First-principles data

MoCoP (space group Pnma)
functional: PBEsol+DMFT
electronic specific heat coefficient Cel/T: 3.765 mJ/(mol K²)

TiPdCuGa (space group F4̄3m)
functional: DFT-r2SCAN
energy above the convex hull: 24 meV atom⁻¹
cohesive energy per atom: 4.36 eV per atom
electronic density of states at the Fermi level N(EF): 0.43 per eV per atom
bare linear specific-heat coefficient γb: 4.00 mJ/(mol K²)
mass density: 8.43 g/cm^3